Computed values

At the r²SCAN+D3 level, BiSiSe3 (P-31m) shows an exfoliation energy per unit area of 17.2 meV/Å^2.